DFT-r2SCAN predicts that Fe2Si (Pnma) has a magnetic moment of 4.51 μB/formula unit.

DFT-r2SCAN predicts that brownmillerite-type Ca₂Al₂O₅ has a magnetic moment of 0.00 μB/formula unit.

r2SCAN+rVV10 gives Ga₂TeS₂ (I4₁md) a total spin moment of 0.00 μB/formula unit.

DFT-PBEsol predicts that CoCu (P4/mmm) has a magnetic moment of 1.66 μB per formula unit.

DFT-r2SCAN gives Ca₇Al₃N₂ (Cmmm) a total magnetic moment per formula unit of 0.00 μB.

r2SCAN+rVV10 predicts that CsICl₂ (Pnnm) has a net moment of 0.00 μB/formula unit.

DFT-PBEsol gives YHf6N9 (R-3) a total magnetic moment of 0.00 μB per formula unit.

DFT-HSE06 gives MnRh₂Cu₆ (C2/m) (remark: another spin order may be lower) a net moment of 4.75 μB/formula unit.

MS1 predicts that Nb₂MoIrO₈ (Imm2) (remark: another spin order may be lower) has a magnetic moment per formula unit of 1.00 μB.

DFT-r2SCAN predicts that GeN₂H₂ (Fdd2) has a total magnetic moment of 0.00 μB per formula unit.

r2SCAN+D3(BJ) predicts that Mo₄ReS₉Te (Cm) (remark: another spin order may be lower) has a total spin moment of 0.60 μB/formula unit.

WC predicts that Hg2CuTi-type Ti₂CoGa has a net moment of 1.99 μB/formula unit.

DFT-r2SCAN gives Cu₂SiO₃ (Pmmn) a magnetic moment per formula unit of 0.00 μB.

DFT-PBEsol gives La₂TiVO₆ (Fm-3m) (remark: another spin order may be lower) a net magnetic moment of 1.60 μB per formula unit.

r2SCAN+U gives Fe4O5 (P21) a total magnetic moment per formula unit of 0.00 μB.

r2SCAN+rVV10 gives Mg₂TlSn₂As₅ (P1) a net magnetic moment per f.u. of 0.00 Bohr magnetons.

r2SCAN+rVV10 gives K2CuNbSe4 (Fddd) a magnetic moment of 0.00 μB per formula unit.

DFT-r2SCAN gives LiCaCuGeS4 (Pc) a net moment of 0.00 μB/formula unit.

DFT-PBEsol gives Th2Sc (I4/mmm) a total magnetic moment per formula unit of 0.00 μB.

DFT-r2SCAN predicts that KPt6PbB2 (P6/mmm) has a total magnetic moment per formula unit of 0.00 μB.

DFT-r2SCAN predicts that Ba2MnTcO6 (P-3m1) has a total spin moment of 0.00 μB per formula unit.

DFT-r2SCAN gives MnNiGe (P4/nmm) a magnetic moment per formula unit of 3.2 μB.

DFT-r2SCAN predicts that Sr₂RhH₅ (P4/nmm) has a magnetic moment of 0.00 μB/formula unit.

DFT-r2SCAN predicts that Zr₂Fe₃Ni₄ (C2/m) (remark: the magnetic order is undecided) has a net moment of 7.7 μB/formula unit.

DFT-r2SCAN predicts that BaRh2Si2 (I4/mmm) has a magnetic moment per formula unit of 0.00 μB.

N12 predicts that Ni₅Sn (Cmmm) has a magnetic moment of 0.04 μB per formula unit.

r2SCAN+rVV10 predicts that Cs₂ClF (R-3m) has a total spin moment of 0.00 μB/formula unit.

DFT-r2SCAN gives K₄PbO₃ (P-1) a magnetic moment of 0.00 μB per formula unit.

DFT-r2SCAN predicts that wurtzite MgSe (P63mc) has a magnetic moment of 0.00 μB/formula unit.

DFT-PBEsol gives MnNi₃Co (I4mm) (remark: doubtful: the cells may be in different spin or electronic states, so their differences needn't come from the stated change; another spin order may be lower) a magnetic moment of 6.85 μB/formula unit.

DFT-r2SCAN gives TaCrRu₂ (Fm-3m) a total spin moment of 0.00 μB per formula unit.

DFT-HSE06 gives Cs6MgGe6Si2 (Pa-3) a magnetic moment per formula unit of 0.00 μB.